Formula; Symmetry; Theory; Remark; Result
La5Si3; I4/mcm; GGA-PBE; -; "volume of the conventional unit cell 894.1 Å³; number of formula units Z 4; volume per atom 27.94 Å³"
YCuP; I41md, tetragonal; MACE-MPA-0 (machine-learned potential); -; "volume of the conventional unit cell 213.1 Å³; number of atoms in the cell 12; volume per atom 17.76 Å³"
KBiRu2O6; Imm2, orthorhombic; GGA-PBEsol; doubtful; volume of the conventional unit cell (20 atoms) 237.9 Å³
FePt2Ni; P4/mmm, tetragonal; DFT-LDA; -; volume of the conventional unit cell (4 atoms) 51.48 Å³
LiAgF2; I-42d, tetragonal; PET-OMat-S (machine-learned potential); -; volume of the conventional unit cell (Z = 4) 222.3 Å³
V4InC2As; P-6m2, hexagonal; GGA-PBEsol; -; volume of the conventional unit cell (8 atoms) 97.96 Å³
CsKS2; Imm2, orthorhombic; r²SCAN; -; volume of the conventional unit cell (8 atoms) 311.0 Å³
MnFe3B4; C2/m; MACE-MPA-0 (machine-learned potential); -; "volume of the conventional unit cell 249.3 Å³; number of atoms in the cell 32; volume per atom 7.790 Å³"
PuPO4; P21/c; r²SCAN; -; volume of the conventional unit cell (Z = 4) 295.7 Å³
Rb2CaSnO4; P2/m, monoclinic; optB88-vdW; -; volume of the conventional unit cell (8 atoms) 129.7 Å³
Ba3Zr2TiO9; P4/mmm, tetragonal; r²SCAN; -; volume of the conventional unit cell (Z = 1) 213.2 Å³
VMo2W3; P4/mmm, tetragonal; MACE-MPA-0 (machine-learned potential); -; "volume of the conventional unit cell 93.03 Å³; number of atoms in the cell 6"